tetragonal B₄HoNi (I4/mmm) | r2SCAN meta-GGA | energy above hull (E_hull) 0.0 meV per atom | DOS at E_F 0.28 per eV per atom | unrenormalised electronic heat capacity coefficient 3.90 mJ/(mol K²) | density 7.47 g/cm³
tetragonal Au₄Ba₅Zn (P4/mmm) | r2SCAN meta-GGA | energy above hull (E_hull) 36 meV per atom | cohesive energy (E_coh) 3.17 eV/atom | DOS at E_F 0.82 per eV per atom | unrenormalised electronic heat capacity coefficient 19.4 mJ/(mol K²) | density 7.96 g/cm³ | energy of formation including the spin-orbit interaction -0.624 eV/atom
orthorhombic Ba₃P₄ (Fdd2) | r2SCAN+rVV10 | phonon contribution to the entropy (T = 50 K) 36.4 J/(mol K) | phonon contribution to the entropy (T = 100 K) 96.6 J/(mol K) | phonon contribution to the entropy (T = 200 K) 189.7 J/(mol K) | phonon contribution to the entropy (T = 298 K) 252.7 J/(mol K) | phonon contribution to the entropy (T = 600 K) 370.3 J/(mol K) | phonon contribution to the entropy (T = 1000 K) 458.5 J/(mol K)
Mo6CuAl (Pm-3) | PBEsol+DMFT | γ_el 12.744 mJ/(mol K²)
orthorhombic CuNb₃ (Cmmm) | r2SCAN meta-GGA | lowest q = 0 optical phonon frequency ν_opt (minus sign if imaginary) 92.39 cm-1 | linear CTE α_avg (300 K) 8.361 ppm/K | Grüneisen parameter at 300 K 1.744 | heat capacity C_p at 300 K 97.96 J/(mol K) | absolute entropy at 298.15 K 134.36 J/(mol K)
monoclinic Ba₂O₆RhRu (C2/m) | r2SCAN meta-GGA | energy above hull (E_hull) 45 meV per atom | cohesive energy (E_coh) 5.22 eV/atom | DOS at E_F 0.10 per eV per atom | unrenormalised electronic heat capacity coefficient 2.3 mJ/(mol K²) | density 7.35 g/cm³
non-crystalline silicon boron oxynitride (B/(Si+B) = 0.33, N/(N+O) = 0.38) | r2SCAN+rVV10 (remark: a learned potential made the glass) | vibrational entropy S_vib at 300 K 1.38 k_B per atom | zero-point energy 116 meV per atom
monoclinic AsRuTe (P2₁/c) | r2SCAN meta-GGA | heat capacity C_v at 50 K 14.7 J/(mol K) | heat capacity C_v at 100 K 42.3 J/(mol K) | heat capacity C_v at 200 K 63.6 J/(mol K) | heat capacity C_v at 298 K 69.3 J/(mol K) | heat capacity C_v at 600 K 73.5 J/(mol K) | heat capacity C_v at 1000 K 74.4 J/(mol K)
Ca2PtZn2 (C2/c) | r2SCAN meta-GGA | energy above hull (E_hull) 42 meV per atom | cohesive energy (E_coh) 3.16 eV/atom | DOS at E_F 0.40 per eV per atom | unrenormalised electronic heat capacity coefficient 4.75 mJ/(mol K²) | density 6.24 g/cm³ | energy of formation including the spin-orbit interaction -0.586 eV/atom
monoclinic NbS₁₀Sn₂Ti₂ (C2/m), freestanding sheet, 2-layer-thick film | PBEsol+DMFT | γ_el 6.95 mJ/(mol K²)
monoclinic Ba₈BiIn₂ (C2/m) | r2SCAN meta-GGA | energy above hull (E_hull) 36 meV per atom | cohesive energy (E_coh) 2.62 eV/atom | DOS at E_F 0.47 per eV per atom | unrenormalised electronic heat capacity coefficient 12.2 mJ/(mol K²) | density 4.80 g/cm³ | energy of formation including the spin-orbit interaction -0.495 eV/atom
tetragonal CaIrMnP₂ (I-4m2) | r2SCAN meta-GGA | energy above hull (E_hull) 122 meV per atom | cohesive energy (E_coh) 4.73 eV/atom | DOS at E_F 0.30 per eV per atom | unrenormalised electronic heat capacity coefficient 3.50 mJ/(mol K²) | density 7.27 g/cm³ | energy of formation including the spin-orbit interaction -0.879 eV/atom
rhombohedral ordered Hg₀.₂Cd₀.₈Te (R3m) | r2SCAN+rVV10 | phonon contribution to the entropy (T = 50 K) 24.4 J/(mol K) | phonon contribution to the entropy (T = 100 K) 48.6 J/(mol K) | phonon contribution to the entropy (T = 200 K) 79.8 J/(mol K) | phonon contribution to the entropy (T = 298 K) 99.0 J/(mol K) | phonon contribution to the entropy (T = 600 K) 133.4 J/(mol K) | phonon contribution to the entropy (T = 1000 K) 158.8 J/(mol K)
monoclinic Ba₆In₂P (P2₁/c) | r2SCAN meta-GGA | energy above hull (E_hull) 64 meV per atom | cohesive energy (E_coh) 2.85 eV/atom | DOS at E_F 0.34 per eV per atom | unrenormalised electronic heat capacity coefficient 7.20 mJ/(mol K²) | density 4.24 g/cm³
monoclinic Ca₃P₄Zn₂ (C2/m) | r2SCAN meta-GGA | phonon contribution to the entropy (T = 50 K) 18.0 J/(mol K) | phonon contribution to the entropy (T = 100 K) 76.5 J/(mol K) | phonon contribution to the entropy (T = 200 K) 187.2 J/(mol K) | phonon contribution to the entropy (T = 298 K) 266.4 J/(mol K) | phonon contribution to the entropy (T = 600 K) 415.8 J/(mol K) | phonon contribution to the entropy (T = 1000 K) 529.2 J/(mol K)
hexagonal CePdSi (P6₃/mmc) | r2SCAN meta-GGA | energy above hull (E_hull) 17 meV per atom | cohesive energy (E_coh) 5.18 eV/atom | DOS at E_F 1.04 per eV per atom | unrenormalised electronic heat capacity coefficient 7.35 mJ/(mol K²) | density 7.14 g/cm³
TiZn3 (P4/mmm) | PBEsol+DMFT | γ_el 7.724 mJ/(mol K²)
CsCl-type LiHg (Pm-3m) | GGA-PBEsol | linear CTE α_avg (300 K) 36.04 ppm/K | Grüneisen parameter at 300 K 1.926 | heat capacity C_p at 300 K 49.16 J/(mol K) | absolute entropy at 298.15 K 79.14 J/(mol K)
tetragonal Ag₄F₁₀Te (I4/m) | r2SCAN meta-GGA | energy above hull (E_hull) 107 meV per atom | cohesive energy (E_coh) 3.03 eV/atom | DOS at E_F 0.34 per eV per atom | unrenormalised electronic heat capacity coefficient 12.2 mJ/(mol K²) | density 6.05 g/cm³ | energy of formation including the spin-orbit interaction -1.527 eV/atom
tetragonal ordered InP₀.₈As₀.₂ (I-4m2) | PET-OMAD-S (machine-learned potential) | lowest q = 0 optical phonon frequency ν_opt (minus sign if imaginary) 48.15 cm-1 | linear CTE α_avg (300 K) 3.328 ppm/K | Grüneisen parameter at 300 K 0.429 | heat capacity C_p at 300 K 45.80 J/(mol K) | absolute entropy at 298.15 K 68.56 J/(mol K)
hexagonal ordered W₀.₇₅Mo₀.₂₅Te₁.₅Se₀.₅ (P-6m2) | r2SCAN+rVV10 | phonon contribution to the entropy (T = 50 K) 12.0 J/(mol K) | phonon contribution to the entropy (T = 100 K) 36.6 J/(mol K) | phonon contribution to the entropy (T = 200 K) 77.4 J/(mol K) | phonon contribution to the entropy (T = 298 K) 105.0 J/(mol K) | phonon contribution to the entropy (T = 600 K) 155.7 J/(mol K) | phonon contribution to the entropy (T = 1000 K) 193.5 J/(mol K)
Ca2PdSi (P21/m) | r2SCAN meta-GGA | energy above hull (E_hull) 51 meV per atom | cohesive energy (E_coh) 3.91 eV/atom | DOS at E_F 0.28 per eV per atom | unrenormalised electronic heat capacity coefficient 2.60 mJ/(mol K²) | density 3.61 g/cm³
monoclinic CuMg₃Sr (P2₁/m) | r2SCAN meta-GGA | energy above hull (E_hull) 83 meV per atom | cohesive energy (E_coh) 2.19 eV/atom | DOS at E_F 0.51 per eV per atom | unrenormalised electronic heat capacity coefficient 6.00 mJ/(mol K²) | density 3.01 g/cm³
YCrO4 (I41/a) | r2SCAN+U | heat capacity C_v at 50 K 13.8 J/(mol K) | heat capacity C_v at 100 K 45.6 J/(mol K) | heat capacity C_v at 200 K 88.8 J/(mol K) | heat capacity C_v at 298 K 111.0 J/(mol K) | heat capacity C_v at 600 K 136.8 J/(mol K) | heat capacity C_v at 1000 K 144.6 J/(mol K)